[r2SCAN meta-GGA] Tm2CrS4 in Pca21 (remark: 4f levels left out): computed electronic band gap Eg in the nonpolar reference state = 0.56 eV
[r2SCAN meta-GGA] Cd3(BO3)(PO4) in Pna21: computed electronic band gap Eg in the nonpolar reference state = 1.61 eV
[r2SCAN meta-GGA] NaSiBO4 in No. 173: computed electronic band gap Eg in the nonpolar reference state = 5.97 eV
[r2SCAN meta-GGA] Gd3InO6 in Cmc21: computed electronic band gap Eg in the nonpolar reference state = 1.34 eV